| crystal | space group | case | method | remark | result |
|---|---|---|---|---|---|
| SrAgAl2 | Cmcm, #63 | - | DFT-r2SCAN | - | ħω_p (intraband, unscreened) 4.55 eV; minimum unscreened plasma energy over polarizations 3.92 eV; ħω of the lowest plasmon 11.07 eV; fraction of incident sunlight absorbed by an opaque specimen 42 %; visible light transmittance of a 10 nm film 27 %; width of the hyperbolic frequency range 0.00 eV |
| Mg0.0625Cd0.125Zn0.8125O/ZnO interface, (10−10) orientation, at the in-plane lattice constant of ZnO | - | - | HSE06 + SOC | this method failed a lab check: barrier for holes | band offset VBM(first layer) − VBM(second layer) 0.029 eV |
| C24H27N3O8SZn | P1 | - | r2SCAN+rVV10 | - | O–S nearest-neighbor distance 1.44 Å; Zn–O nearest-neighbor distance 2.04 Å |
| PbTi2O5 | Pmmn, #59 | mobile electrons | HSE06 + SOC | - | (PF/τ)_max (300 K) 11 ×10¹⁰ W/(m K² s); (PF/τ)_max (600 K) 21 ×10¹⁰ W/(m K² s); (PF/τ)_max (900 K) 28 ×10¹⁰ W/(m K² s) |
| La4Au5Ge2 | P2/m, #10 | - | DFT-r2SCAN | - | Fermi-level DOS including spin-orbit effects 0.56 per eV per atom |
| Mg3TeO6 | R-3, #148 | at 600 K | DFT-r2SCAN | - | κ_lat (a axis) 4.2 W/m-K; lattice thermal conductivity along the b axis 4.2 W/m-K; phonon thermal conductivity parallel to c 4.2 W/m-K |
| AgMgGaSe3 | Cm, #8 | mobile electrons | HSE06 + SOC | - | Seebeck coefficient (1e+18 cm⁻³ doping, 600 K) -356 μV K⁻¹; Seebeck coefficient (1e+19 cm⁻³ doping, 600 K) -172 μV K⁻¹; Seebeck coefficient (1e+20 cm⁻³ doping, 600 K) -59 μV K⁻¹ |
| BaAu2GeSe3S | P1, #1 | - | r2SCAN+rVV10 shifted to the HSE06 gap | - | index of refraction at 589 nm for light polarized 43° from the c-axis 2.83; n(589 nm) nearly ⊥ bc 3.06; RI at 589 nm (vibration direction 32° from b) 3.14 |
| SrCaRhZn | R3m, #160 | - | r2SCAN+rVV10 | - | interband part of Im ε(ω) at a photon energy of 0.5 eV 40; interband part of Im ε(ω) at a photon energy of 0.75 eV 30; interband part of Im ε(ω) at a photon energy of 1 eV 17; interband part of Im ε(ω) at a photon energy of 1.25 eV 13; interband part of Im ε(ω) at a photon energy of 1.5 eV 14; interband part of Im ε(ω) at a photon energy of 2 eV 10 |
| amorphous 86.9Ta2O5·13.1WO3 | - | - | r2SCAN+rVV10 | a learned potential made the glass | density (d) 7.264 g/cm^3; Young's modulus E 86.080 GPa; mean cation coordination number 5.536; average bond length 1.940 Å; formation energy E_f -2.959 eV/atom |
| La4O4Se2S | Amm2, #38 | at 600 K | DFT-r2SCAN | - | median speed of the phonons responsible for heat conduction along the hardest heat-flow direction 1.7 km s⁻¹; τ_median of heat carriers along the axis of smallest κ 9.8 ps |
| PbHg2ZnTe4 | R3m, #160 | - | PET-OMAD-S (machine-learned potential) | - | volume per atom 35.2 Å³ per atom |
| Sr2Ru3O10(10-1) on a Bi2OS2(001) substrate | - | - | r2SCAN+rVV10 | this method failed a lab check: work of separation | interface separation energy 0.81 J/m^2 |
| ZrGeO4 | I41/amd, #141 | +1% biaxial strain in the (001) plane, other dimensions held | DD-r2SCANH | - | computed direct band gap 7.293 eV |
| Zr3TlIn2 | P4/mmm, #123 | - | DFT-r2SCAN | - | ρλ figure of merit along the worst transport axis 25.2 ×10⁻¹⁶ Ω m² |
| CrGe(100) | P213, #198 | - | DFT-r2SCAN | - | γ_surf 1.15 J/m^2 |
| CaMg2Te3 | Cmcm | - | PET-OMAD-S (machine-learned potential) | - | bulk elastic modulus 34 GPa |
| SnSb | Cmcm, #63 | - | r2SCAN+rVV10 | - | density of states at the Fermi level 0.35 per eV per atom |
| La6Ge2AsS3 | C2/m, #12 | - | r2SCAN+rVV10 | - | average Bader volume per La atom 23.2 Å3; average Bader volume per Ge atom 35.4 Å3; average Bader volume per As atom 34.5 Å3; average Bader volume per S atom 30.3 Å3 |
| BeMgCd2Te4 | P-42m, #111 | - | SevenNet-l3i5 (machine-learned potential) | - | Hill shear modulus 14.70 GPa; modulus of elasticity (Hill average) 39.21 GPa; max. Γ phonon freq. (computed cell) 338.5 cm^-1; mixing energy relative to BeCd3Te4 and BeMg3Te4 in the P-43m structure 0.819 meV atom⁻¹; polycrystalline Poisson's ratio ν (Hill average) 0.333; polycrystalline P-wave velocity 3.455 km s⁻¹ |
| YbHfRh2 | P4/mmm, #123 | - | DFT-r2SCAN | - | ε_1 at 633 nm -3.4; imaginary part of the dielectric function at 633 nm 13 |
| Mg3MoN4 | C2/m, #12 | mobile electrons | HSE06 + SOC | - | Seebeck coefficient (1e+18 cm⁻³ doping, 600 K) -662 μV K⁻¹; Seebeck coefficient (1e+19 cm⁻³ doping, 600 K) -464 μV K⁻¹; Seebeck coefficient (1e+20 cm⁻³ doping, 600 K) -272 μV K⁻¹; Seebeck coefficient (1e+21 cm⁻³ doping, 600 K) -116 μV K⁻¹ |
| VRu2Mg | Fm-3m | at 10 GPa | HISS+SOC | - | volume per atom 12.9 Å³ per atom |
| Rb2Li2CeTe4 | C2/m, #12 | - | DFT-HSE06 | - | computed band gap 1.28 eV |